DFT results

| Crystal | Space group | Case | Method | Remark | Result |
|---|---|---|---|---|---|
| trigonal Ta3MoC2 | P3m1, #156 | neutral Ta vacancy defect (Vac(Ta)) (site 2 of 3), 24-atom simulation cell | GGA-PBEsol | - | average DOS within approximately ±0.4 eV of the Fermi level 0.463 states/eV per atom |
| scheelite-type SmAsO4 | - | - | r²SCAN | - | main component V_zz of the EFG tensor at As 3.93 ×10²¹ V/m²; asymmetry parameter η of the As EFG tensor 0.00; As quadrupolar coupling constant C_Q (absolute value) 29.5 MHz; maximum arsenic nuclear quadrupole resonance (NQR) frequency 14.8 MHz; main component V_zz of the EFG tensor at O 13.5 ×10²¹ V/m²; asymmetry parameter η of the O EFG tensor 0.23 |
| stannite Cu2MnSnSe4 | - | - | r²SCAN | - | Mn quadrupolar coupling constant C_Q (absolute value) 3.84 MHz; maximum manganese nuclear quadrupole resonance (NQR) frequency 1.15 MHz; main component V_zz of the EFG tensor at Sn 0.08 ×10²¹ V/m²; asymmetry parameter η of the Sn EFG tensor 0.29; main component V_zz of the EFG tensor at Se 26.1 ×10²¹ V/m²; asymmetry parameter η of the Se EFG tensor 0.01 |
| rhombohedral CaYIrRh3 | R3m, #160 | under +1.2% shear between [0001] and [1-100] | r²SCAN | without LO-TO splitting | highest phonon wavenumber at q = 0 (without LO–TO splitting) 255 cm⁻¹ |
| monoclinic Cs3Ba2NpS6 | C2/m, #12 | - | r2SCAN+rVV10 | - | electron effective mass 6.80 m0 |
| rhombohedral K2NaV3F12 | R-3, #148 | - | r2SCAN+U shifted to the HSE06 gap | - | long-wavelength index of refraction 1.47; high-frequency dielectric constant ε_∞ 2.16; n(589 nm) 1.49; double refraction at long wavelengths 0.035; birefringence Δn at 589 nm 0.023; Abbe number (ν_d) 21 |
| trigonal CsK5P2 | P3m1, #156 | constrained to the RbK5P2 lattice | r²SCAN | doubtful | harmonic average of the effective mass of holes over crystal directions 2.072 m0 |
| tetragonal YZrIn2 | P4/mmm, #123 | - | r²SCAN | - | Y 4d PDOS per atom integrated over occupied states 2.2; occupied Y 4d band center relative to the Fermi level -1.78 eV; Zr 4d PDOS per atom integrated over occupied states 3.1; occupied Zr 4d band center relative to the Fermi level -1.52 eV; In 5s PDOS per atom integrated over occupied states 1.1; occupied In 5s band center relative to the Fermi level -5.93 eV |